Computed values

Crystal  Space group  Functional  Remark  Result  measured
Ca2OSe  P4/nmm  DFT-r2SCAN  -  E_above_hull 74 meV atom⁻¹; atomisation energy per atom 5.08 eV atom⁻¹; density 3.53 g/cm³  -
K2H2P2O6·2H2O  #14  DFT-r2SCAN  -  E_above_hull 57 meV atom⁻¹; atomisation energy per atom 4.20 eV atom⁻¹; density 2.16 g/cm³  -
TlGa2NpBr6  #14  r2SCAN+U  -  E_above_hull 106 meV atom⁻¹; density 5.00 g/cm³  -
Rb2GeBr2F4  I4/mmm  r2SCAN+rVV10  -  E_above_hull 41 meV atom⁻¹; atomisation energy per atom 3.77 eV atom⁻¹; density 3.67 g/cm³  -
K3PaNp2O9  #164  DFT-r2SCAN  -  E_above_hull 26 meV atom⁻¹; atomisation energy per atom 5.99 eV atom⁻¹; density 6.71 g/cm³; formation enthalpy with spin-orbit coupling -3.134 eV atom⁻¹  -
C24H19NO5S  #1  r2SCAN+rVV10  -  E_above_hull 296 meV atom⁻¹; atomisation energy per atom 5.13 eV atom⁻¹; density 1.50 g/cm³  -
K2PbSnBr6  #146  r2SCAN+rVV10  -  E_above_hull 41 meV atom⁻¹; atomisation energy per atom 3.07 eV atom⁻¹; density 4.00 g/cm³; formation enthalpy with spin-orbit coupling -1.304 eV atom⁻¹  -
AcAgCl4  C2/m  r2SCAN+rVV10  -  E_above_hull 89 meV atom⁻¹; atomisation energy per atom 4.15 eV atom⁻¹; density 4.84 g/cm³; formation enthalpy with spin-orbit coupling -2.105 eV atom⁻¹  -
PbMnNpO5  P-1  r2SCAN+U  -  E_above_hull 108 meV atom⁻¹; density 7.65 g/cm³  -
C30H28Co2N6O10  P-1  r2SCAN+rVV10  -  E_above_hull 167 meV atom⁻¹; atomisation energy per atom 5.12 eV atom⁻¹; density 1.77 g/cm³  -
HoErCF2  P3m1  DFT-r2SCAN  4f levels left out  E_above_hull 0.0 meV atom⁻¹; density 8.96 g/cm³  -
α-germanium(II) selenide  #62  r2SCAN+rVV10  -  E_above_hull 29 meV atom⁻¹; atomisation energy per atom 3.59 eV atom⁻¹; density 5.32 g/cm³  cohesive energy 642 kJ/mol (heats of formation), density 5.6 g/cm³ (orthorhombic, 298 K)
ZnAu2I4  #121  r2SCAN+rVV10  -  E_above_hull 111 meV atom⁻¹; atomisation energy per atom 2.36 eV atom⁻¹; density 6.77 g/cm³; formation enthalpy with spin-orbit coupling -0.166 eV atom⁻¹  -
Cd2Sb3I  C2/c  r2SCAN+rVV10  -  E_above_hull 0.0 meV atom⁻¹; atomisation energy per atom 2.31 eV atom⁻¹; density 6.03 g/cm³; formation enthalpy with spin-orbit coupling -0.219 eV atom⁻¹  -
NaSr2LaTi4O12  #111  DFT-r2SCAN  -  E_above_hull 14 meV atom⁻¹; atomisation energy per atom 6.45 eV atom⁻¹; density 5.10 g/cm³  -
Cu2ZnO4  #88  DFT-r2SCAN  -  E_above_hull 79 meV atom⁻¹; atomisation energy per atom 3.80 eV atom⁻¹; density 5.97 g/cm³  -
Rb2TcI4Cl2  #12  r2SCAN+rVV10  -  E_above_hull 12 meV atom⁻¹; atomisation energy per atom 3.05 eV atom⁻¹; density 4.42 g/cm³; formation enthalpy with spin-orbit coupling -1.184 eV atom⁻¹  -
C17H18N2O2  #2  r2SCAN+rVV10  -  E_above_hull 191 meV atom⁻¹; atomisation energy per atom 4.95 eV atom⁻¹; density 1.36 g/cm³  -
CaAg2NpS4  I-4m2  DFT-r2SCAN  -  E_above_hull 23 meV atom⁻¹; atomisation energy per atom 4.35 eV atom⁻¹; density 5.86 g/cm³; formation enthalpy with spin-orbit coupling -1.339 eV atom⁻¹  -
Tl3CeSb2Se6  C2/m  r2SCAN+rVV10  -  E_above_hull 8 meV atom⁻¹; atomisation energy per atom 3.54 eV atom⁻¹; density 6.97 g/cm³; formation enthalpy with spin-orbit coupling -0.743 eV atom⁻¹  -
MgTiMoO6  #102  DFT-r2SCAN  -  E_above_hull 78 meV atom⁻¹; atomisation energy per atom 5.92 eV atom⁻¹; density 4.55 g/cm³  -
SrTmInBr6  P-31c  r2SCAN+rVV10  4f levels left out  E_above_hull 40 meV atom⁻¹; density 4.32 g/cm³  -
SrCaAg2I6  #148  r2SCAN+rVV10  -  E_above_hull 61 meV atom⁻¹; atomisation energy per atom 3.11 eV atom⁻¹; density 4.63 g/cm³; formation enthalpy with spin-orbit coupling -1.167 eV atom⁻¹  -
ZnInF5·7H2O  #2  r2SCAN+rVV10  -  E_above_hull 0.0 meV atom⁻¹; atomisation energy per atom 3.70 eV atom⁻¹; density 2.68 g/cm³  -